Computed values

Compound; Symmetry; Theory; Remark; Formation energy [eV/atom]; measured
Nb4Li3; P6/mmm; r2SCAN meta-GGA; -; 0.43; -
Au2AgBa6P; R3; r2SCAN meta-GGA; -; -0.63; -
V2CaO6; C2/m; rVV10; -; -2.78; formation enthalpy -2329.3 kJ/mol (single crystal, 298 K)
ZnMoTi2; Fm-3m; rev-vdW-DF2; doubtful: it includes the strain energy of another functional's geometry; -0.18; -